amorphous Al–Hf–La–O–N (29 at.% Al, 7.4 at.% Hf, 6.9 at.% La, 32.9 at.% O and 23.8 at.% N); r2SCAN (remark: a learned potential made the glass); ε(0) 15.019
amorphous Si–Mg–O–N (25.8 at.% Si, 13.9 at.% Mg, 50.1 at.% O and 10.3 at.% N); r2SCAN (remark: a learned potential made the glass); ε(0) 7.475
amorphous GeTeSe (atomic ratio Ge:Te:Se = 47:23:30); r2SCAN (remark: a learned potential made the glass); ε(0) 23.259
amorphous Nb–La–Zr–O (11.6 at.% Nb, 11.3 at.% La, 10.3 at.% Zr and 66.7 at.% O); r2SCAN (remark: a learned potential made the glass); ε(0) 23.071
amorphous Hf–Sc–O–N (33.6 at.% Hf, 3.3 at.% Sc, 44.8 at.% O and 18.3 at.% N); r2SCAN (remark: a learned potential made the glass); ε(0) 22.069
amorphous Ge–La–Nb–Pb–O (10 at.% Ge, 9.3 at.% La, 9.3 at.% Nb, 7.1 at.% Pb and 64.3 at.% O); r2SCAN (remark: a learned potential made the glass); ε(0) 19.240
amorphous Ti–Ta–O (23.3 at.% Ti, 8.6 at.% Ta and 68.1 at.% O); r2SCAN (remark: a learned potential made the glass); ε(0) 25.5
amorphous Si62N32H6 at 2.383 g/cm³; r2SCAN (remark: a learned potential made the glass); ε(0) 13.147
amorphous Sn–Si–W–Zn–O (15.2 at.% Sn, 6.9 at.% Si, 5.9 at.% W, 5 at.% Zn and 67 at.% O); r2SCAN (remark: a learned potential made the glass); ε(0) 10.5
amorphous Ti–Hf–Al–O (20.6 at.% Ti, 10.8 at.% Hf, 2.4 at.% Al and 66.3 at.% O); r2SCAN (remark: a learned potential made the glass); ε(0) 24.591
amorphous AsTeS (atomic ratio As:Te:S = 7:20:73); r2SCAN (remark: a learned potential made the glass); ε(0) 11.432
amorphous Hf–Al–Zr–O (25.9 at.% Hf, 4.4 at.% Al, 3.7 at.% Zr and 65.9 at.% O); r2SCAN (remark: a learned potential made the glass); ε(0) 18.760
amorphous Zn–Mg–Sn–O (31.1 at.% Zn, 14.6 at.% Mg, 2.9 at.% Sn and 51.5 at.% O); r2SCAN (remark: a learned potential made the glass); ε(0) 11.944
amorphous SiN1.128 (2.884 g/cc); r2SCAN (remark: a learned potential made the glass); ε(0) 9.610
amorphous H50N18Si17C15 at 2.217 g/cm³; r2SCAN (remark: a learned potential made the glass); ε(0) 5.65
amorphous In–Zn–Al–O (32.7 at.% In, 4.5 at.% Zn, 3.7 at.% Al and 59.1 at.% O); r2SCAN (remark: a learned potential made the glass); ε(0) 15.769
amorphous Hf–Sc–Si–O–N (24.4 at.% Hf, 8.1 at.% Sc, 4.4 at.% Si, 49.1 at.% O and 13.9 at.% N); r2SCAN (remark: a learned potential made the glass); ε(0) 19.544
amorphous Hf77Si23 oxide; r2SCAN (remark: a learned potential made the glass); ε(0) 14.669
amorphous SiTeS (atomic ratio Si:Te:S = 46:31:23); r2SCAN (remark: a learned potential made the glass); ε(0) 9.726
amorphous GeTeS (atomic ratio Ge:Te:S = 20:45:35); r2SCAN+rVV10 (remark: a learned potential made the glass; the alloy has partly unmixed); static permittivity εs 19.1
amorphous Ta–Y–Si–O (19.1 at.% Ta, 6.6 at.% Y, 5.6 at.% Si and 68.8 at.% O); r2SCAN (remark: a learned potential made the glass); ε(0) 13.018
amorphous Hf–Zr–Al–Nb–O (16.8 at.% Hf, 9 at.% Zr, 4.4 at.% Al, 3.4 at.% Nb and 66.5 at.% O); r2SCAN (remark: a learned potential made the glass); ε(0) 17.925
amorphous AgSbSeS (atomic ratio Ag:Sb:Se:S = 6:36:37:21); r2SCAN (remark: a learned potential made the glass); ε(0) 26.4
amorphous AsSbTeSe (atomic ratio As:Sb:Te:Se = 28:6:52:14); r2SCAN (remark: a learned potential made the glass); ε(0) 22.303
amorphous In20.3Ga14.1Sn4.7O60.9; r2SCAN (remark: a learned potential made the glass); ε(0) 14.269
amorphous Ta–Ge–Ti–O (19.8 at.% Ta, 6.9 at.% Ge, 3.3 at.% Ti and 70 at.% O); r2SCAN (remark: a learned potential made the glass); ε(0) 17.244
amorphous GeAsSe (atomic ratio Ge:As:Se = 35:24:41); r2SCAN (remark: a learned potential made the glass); ε(0) 14.857
amorphous Si88N12 at 2.376 g/cm³; r2SCAN (remark: a learned potential made the glass); ε(0) 19.4
amorphous Si–Al–Ti–O (25.3 at.% Si, 5.1 at.% Al, 3.8 at.% Ti and 65.8 at.% O); r2SCAN (remark: a learned potential made the glass); ε(0) 5.050
amorphous Al–Hf–Ta–Ti–O (13.9 at.% Al, 11.8 at.% Hf, 4.9 at.% Ta, 4.2 at.% Ti and 65.2 at.% O); r2SCAN (remark: a learned potential made the glass); ε(0) 15.1
amorphous Si–Al–O (23.3 at.% Si, 12 at.% Al and 64.7 at.% O); r2SCAN (remark: a learned potential made the glass); ε(0) 4.52
amorphous Hf–Al–Ti–Y–O (11.2 at.% Hf, 10.9 at.% Al, 7.6 at.% Ti, 6.5 at.% Y and 63.8 at.% O); r2SCAN (remark: a learned potential made the glass); ε(0) 18.0